DFT results

We ran PBE0 on chalcopyrite CdGeP2 [I-42d] (+1% biaxial strain in the (001) plane, other dimensions held) and found that its frequency of the lowest Γ-point optical mode (negative values denote imaginary frequencies) is 68.72 cm⁻¹.
When Bi3Sb2S [P-3m1] is calculated with PET-MAD-S 1.6 (machine-learned potential), the frequency of the lowest Γ-point optical mode (negative values denote imaginary frequencies) is -86.85 cm⁻¹.
When rock-salt PbSe [Fm-3m] (-2.4% biaxial strain in the (110) plane) is calculated with LDA, the frequency of the lowest Γ-point optical mode (negative values denote imaginary frequencies) is 51.84 cm⁻¹.
We ran r2SCAN on RbBaF3 [R3c] and found that its frequency of the lowest Γ-point optical mode (negative values denote imaginary frequencies) is 76.33 cm⁻¹.
We ran MACE-MPA-0 (machine-learned potential) on SrLiCu2 [R-3m] and found that its frequency of the lowest Γ-point optical mode (negative values denote imaginary frequencies) is 66.96 cm⁻¹.
When NbRuBi [F-43m] is calculated with PET-MAD-S 1.6 (machine-learned potential), the frequency of the lowest Γ-point optical mode (negative values denote imaginary frequencies) is 168.5 cm⁻¹, the average lattice thermal conductivity at 300 K is 11.62 W/m·K and the average κ_L at 300 K (isotopically pure) is 11.74 W/m·K.
We ran PET-MAD-S 1.6 (machine-learned potential) on Ge3Si [Pmma] (biaxial ε_∥ = -3%, (010) plane) and found that its frequency of the lowest Γ-point optical mode (negative values denote imaginary frequencies) is 71.06 cm⁻¹.
We ran r2SCAN on ZnAs2 [Pna21] (in the ZnP2 lattice) and found that its frequency of the lowest Γ-point optical mode (negative values denote imaginary frequencies) is 41.78 cm⁻¹.
When MgAg3B [P63/mmc] is calculated with PBEsol, the frequency of the lowest Γ-point optical mode (negative values denote imaginary frequencies) is -236.4 cm⁻¹.
We ran r2SCAN on TiNiGe [Pnma] and found that its frequency of the lowest Γ-point optical mode (negative values denote imaginary frequencies) is 112.3 cm⁻¹.
We ran HSE06+D3(BJ) on In4Se3S [R3m] (under uniaxial strain of -1% in the [11-20] direction) and found that its frequency of the lowest Γ-point optical mode (negative values denote imaginary frequencies) is 22.15 cm⁻¹.
We ran PET-MAD-S 1.6 (machine-learned potential) on TaRhPdAg [Pmmm] and found that its frequency of the lowest Γ-point optical mode (negative values denote imaginary frequencies) is 34.37 cm⁻¹.
We ran rVV10 on TiMoS2Te2 [P3m1] (shear strain of +3% between the [11-20] and [0001] directions) and found that its frequency of the lowest Γ-point optical mode (negative values denote imaginary frequencies) is 19.95 cm⁻¹.
When Fr2NaGaCl5F [I4mm] is calculated with r2SCAN+D3(BJ)-ATM, the frequency of the lowest Γ-point optical mode (negative values denote imaginary frequencies) is 26.08 cm⁻¹, the mean clamped-ion dielectric constant is 2.860, the n_∞ (orientational average) is 1.691 and the birefringence (n_e − n_o) is -0.021.
We ran optPBE-vdW on WAlS4 [Cmmm] (shear strain of +3.6% between the [100] and [001] directions) and found that its frequency of the lowest Γ-point optical mode (negative values denote imaginary frequencies) is -142.5 cm⁻¹.
We ran r2SCAN+D3(BJ) on GaCl [Cmcm] (under uniaxial strain of +0.8% in the [001] direction) (remark: doubtful: it relaxed to a cell whose proportions differ from the given one's by over 8%) and found that its frequency of the lowest Γ-point optical mode (negative values denote imaginary frequencies) is 61.02 cm⁻¹.